Calculated properties

Ti2MnPt in P4/mmm by DFT-r2SCAN => resistivity times mean free path along worst axis 14.7 ×10⁻¹⁶ Ω m²
HgYAuGa in F-43m by WC => volume 20 Å³ per atom
ZrTiAl2 in P4/mmm by DFT-r2SCAN => interband ε2 (0.5 eV) 71, interband ε2 (0.75 eV) 55, interband ε2 (1 eV) 28, interband ε2 (1.25 eV) 26, interband ε2 (1.5 eV) 20, interband ε2 (2 eV) 17
(100)-oriented Li₂Mn₂Si₂O₇ surface in Ama2 by r2SCAN+U+rVV10 => surface ionization energy 4.8 eV
monoclinic ZrO₂, Ga substituting for Zr neighboring Si substituting for Zr (GaZr–SiZr) by DFT-HSE06 (remark: a level of Ga_Zr–Si_Zr may be missing) => binding energy (positive if they attract) (Ga_Zr(0) + Si_Zr(0) → Ga_Zr–Si_Zr(0)) 0.96 eV, binding energy (positive if they attract) (Ga_Zr(-1) + Si_Zr(0) → Ga_Zr–Si_Zr(-1)) 0.71 eV
Sr₂AlSnSe₅ in Cmc2₁ by r2SCAN+rVV10 => mean Bader charge (Sr) 1.52 e, mean Bader charge (Al) 2.21 e, mean Bader charge (Sn) 1.10 e, mean Bader charge (Se) -1.27 e
Cu2Sb on AlN(0001) by r2SCAN with HSE06 band edges (remark: this method failed its lab check) => electron barrier 2.01 eV, hole barrier 3.60 eV
Fm3̄m Na₂Se(111)/P3̄m1 MgI₂(0001) by r2SCAN+rVV10 => work of separation 0.168 J/m², shortest distance across 3.39 Å, interface dipole 0.0643 eV